DFT results

When monoclinic As₉Ge₃Ni₄ [Cm] is calculated with r2SCAN, the conventional cell volume (32 atoms) is 569.3 Å³.